Computed values

LDA predicts that Ti3Ir2Ga3 [P-62m] has a cell volume of 121.0 Å³ and a number of formula units Z of 1. PET-OMat-S (machine-learned potential) gives α-Sn [Fd-3m] a volume of the unit cell (8 atoms) of 294.6 Å³. r2SCAN+rVV10 gives Sn2H3Br [Cmcm] a cell volume of 434.4 Å³ and a number of atoms in the cell of 24. r2SCAN+rVV10 predicts that InSbSe [Pnma] has a conventional cell volume (Z = 4) of 354.0 Å³. r2SCAN+U gives neodymium vanadium oxide (Nd5V2O12) [P-1] a unit cell volume (Z = 1) of 271.9 Å³ and a volume per atom of 14.31 Å³. PBEsol predicts that barium zinc silicide (BaZn2Si) [R3m] has a conventional cell volume (hexagonal axes, Z = 3) of 274.6 Å³ and a volume per atom of 22.89 Å³. r²SCAN gives the Lu-Hf-Rh compound LuHfRh2 [Fm-3m] a volume of the unit cell (16 atoms) of 285.6 Å³. EAM (force field) predicts that the Mo-Ni compound Mo8Ni [I4/mmm] has a unit cell volume (18 atoms) of 275.7 Å³. MACE-MPA-0 (machine-learned potential) predicts that ZrTiO2S2 [Cmmm] has a unit-cell volume of 192.3 Å³ and a number of formula units Z of 2. PBEsol gives barium tantalum niobium oxide (Ba5Ta3NbO15) [P3m1] a cell volume V of 338.5 Å³, a number of formula units Z of 1 and a volume per atom of 14.10 Å³. MACE-MPA-0 (machine-learned potential) predicts that MgSiO3 perovskite has a volume of the unit cell (Z = 4) of 168.8 Å³. MACE-MPA-0 (machine-learned potential) gives lead oxide (PbO2) [Pnma] a unit cell volume of 166.4 Å³ and a number of formula units Z of 4.